BaNd2CuO5 in P4/mbm
functional: r²SCAN+D3
remark: 4f moments left out
magnetic moment per atom: 0.11 μB/atom

V₃AlNa₄O₈ in No. 12
functional: r²SCAN+U
magnetic moment per atom: 0.12 μB/atom

MnFr₂F₄ in No. 139
functional: r²SCAN+U
magnetic moment per atom: 0.00 μB/atom

SrPdS2 in I41/amd
functional: DFT (r2SCAN)
magnetic moment per atom: 0.00 μB/atom